Simulation summary

InMnVF$_{6}$ (space group No. 163)
functional: MS-B86bl
remark: another spin order may be lower
net moment per formula unit: 7.00 μB

Hg2CdTe3 (space group Imm2)
functional: r²SCAN+rVV10
net magnetisation per formula unit: 0.00 μB

LiBiF6 (space group P-3)
functional: HSE06+D3
total spin moment: 0.00 μB per formula unit

SrLa$_{3}$Ru (space group No. 221)
functional: r2SCAN
total magnetic moment per formula unit: 0.00 μB

Sr$_{2}$NiRh$_{3}$ (space group No. 166)
functional: r2SCAN
magnetic moment per formula unit: 0.13 μB

ErPdSn (space group No. 189)
functional: r2SCAN
remark: other calculations of this phase find no net moment
magnetic moment per formula unit: 2.89 μB

Mg$_{3}$Pt$_{6}$CoNi$_{2}$ (space group No. 12)
functional: SOGGA
remark: another spin order may be lower
net magnetic moment: 3.66 μB per formula unit

MnNi$_{3}$ (space group No. 139)
functional: GAM
total magnetic moment per formula unit: 5.40 μB

H2CoO2 (space group Cm)
functional: PBEsol
remark: another spin order may be lower
magnetic moment: 3.00 μB per formula unit

FeNi2B3 (space group Cmcm)
functional: r2SCAN
total spin moment per formula unit: 0.00 μB

USnTe (space group No. 129)
functional: r²SCAN+rVV10
net moment: 0.00 μB/formula unit

Ba$_{3}$GaO$_{5}$ (space group No. 140)
functional: r2SCAN
total magnetic moment: 1.00 μB/formula unit